r2SCAN+rVV10 predicts that Ba3Na2Te2F4 in I4/mmm has a magnetic moment of 0.00 μB per formula unit.
r2SCAN+U+rVV10 predicts that WCu4O5 in I4 has a net moment m per formula unit of 0.00 μ_B.
HSE06 gives PtTl2F6 in P-3m1 a magnetic moment per formula unit of 0.00 μB.
HSE06 predicts that VSn3S4Te4 in P3m1 (remark: another spin order may be lower) has a total spin moment of 1.71 μB/formula unit.
GGA-PBEsol gives CrMoN2 in P4/mmm (remark: another spin order may be lower) a total magnetic moment per formula unit of 1.84 μB.
GGA-PBE gives RuTiZrSr3O9 in P3m1 (remark: another spin order may be lower) a magnetic moment of 2.00 μB/formula unit.
r2SCAN+U predicts that Fe2AgO4 in C2/m has a net magnetic moment of 5.00 μB per formula unit.
r²SCAN predicts that GaNi3Ca2 in R-3m has a magnetic moment of 0.00 μB per formula unit.